Simulation summary

Lu₂ScSiC (Cmcm) was studied in r²SCAN, where its cell volume V equals 383.0 Å³ and its number of formula units Z equals 4.
TlAgS (Cmcm) was studied in r²SCAN, where its cell volume V equals 314.3 Å³ and its number of formula units Z equals 4.
Within GGA-PBEsol, MnPt₆Ni (P4/mmm) is found to have a cell volume V (Z = 1) of 113.8 Å³.
Within PET-OMat-S (machine-learned potential), Ta6PtAl (Pm-3) is found to have a cell volume V of 139.9 Å³, a number of atoms in the cell of 8 and a volume per atom of 17.49 Å³.